First-principles data

At the r2SCAN+D3(BJ) level, wurtzite BP (space group P63mc) (+2% biaxial strain in the (0001) plane) shows a lowest zone-center optical phonon frequency (negative if imaginary) of 221.7 cm-1.
At the r²SCAN level, a lead atom occupying a scandium lattice site (site 1 of 2) in GaSc₃O₆ (space group R-3, No. 148) (1-in-12 replacement) shows a net magnetic moment of the simulation cell (spin only) of 1 Bohr magnetons and a maximum site-projected spin moment of 0.170 Bohr magnetons.
At the an optimally tuned hybrid (PBE-based) level, beta-tellurium(VI) oxide shows a tuned short-range Fock exchange fraction α of 24.5 % and a mean-square spread of the Wannier orbital chosen for optimal tuning of 0.82 Å².
At the r²SCAN level, UTiNb₂O₁₀ (space group Fddd, No. 70) shows a density of 5.50 g/cm³, an energy relative to competing phases of -7 meV atom⁻¹ and a cohesive energy of 6.77 eV atom⁻¹.
At the r²SCAN level, LiCdScF₆ (space group P-31c, No. 163) shows a computed Eg of 6.2 eV.
At the r²SCAN level, RbPt₂S₃ (space group R-3m, No. 166) shows a density of 6.47 g/cm³, an energy relative to competing phases of -66 meV atom⁻¹ and a cohesive energy of 4.32 eV atom⁻¹.
According to GGA-PBEsol, a (110)-oriented Ru₂ZnGe surface (space group P4/mmm, No. 123) (6.3 Å thick layer) has a computed Eg of 0.0 eV.
At the r2SCAN+rVV10 level, yttrium oxide iodide (space group P4/nmm, No. 129) shows a magnetic moment per atom of 0.0 Bohr magnetons per atom.
At the r2SCAN+rVV10 level, La2TeI2 (space group P-3m1) shows an E_exf of 12.5 meV Å⁻².
According to PET-OMat-S+D3(BJ) (machine-learned potential), a 2D slab of InGaSeTe (space group R3m, No. 160) (number of layers: 1) has a cleavage energy Ecl of 0.3 J m-2.
At the GGA-PBE level, Zr₂ZnGa₇ (space group Imm2, No. 44) (nonmagnetic calculation) shows a density of 6.80 g/cm³, a cohesive energy of 3.55 eV atom⁻¹ and a DOS at EF of 0.31 per eV per atom.
Measurements on CdS (P63mc) at ambient pressure find an electron mass of 0.2 m_e (300 K). According to GGA-PBE, cubic cadmium monosulfide (space group F-43m, No. 216) (at 4 GPa) has an average electron effective mass of 0.13 m_0.
According to r2SCAN+U, Cs₃Li₂Mn₂O₈ (space group Cm, No. 8) has a density of 3.70 g/cm³ and a DOS at EF of 0.60 per eV per atom.
At the r2SCAN+D3(BJ) level, a sheet of TiSTe (space group P3m1) (3 layers) shows a cleavage energy Ecl of 0.4 J m-2.
At the r2SCAN+rVV10 level, Sr₃La₂W₂O₁₂ (space group R-3, No. 148) shows a density of 6.84 g/cm³, an energy relative to competing phases of 64 meV atom⁻¹ and a cohesive energy of 6.57 eV atom⁻¹.
At the r²SCAN level, Li2ReO3 (space group R-3c) shows a maximum altermagnetic spin splitting of 0.23 eV, an average AM spin splitting of 0.038 eV and an energy of the lowest non-altermagnetic order relative to the lowest altermagnetic order of 82.6 meV per magnetic atom.